Fm-3m Co2FeAl(110) on Pm-3m KMgH3(110) by r2SCAN+rVV10 -> smallest cross-interface atomic separation 1.63 Å, dipole-induced potential shift at the interface 2.28 eV
ScGaN2 (Pmn21) by PBEsol -> lowest optical phonon frequency at Γ (imaginary shown as negative) 131.3 cm^-1, orientation-averaged phonon thermal conductivity at room temperature 46.44 W/(m·K), mean phonon thermal conductivity κ_ph at room temperature, excluding phonon-isotope scattering 47.84 W/(m·K)